Calculated properties

crystal & symmetry & method & ordinary refractive index & n_c \\
\hline
YAgSe2 & P-421m & r2SCAN & 2.841 & 2.714 \\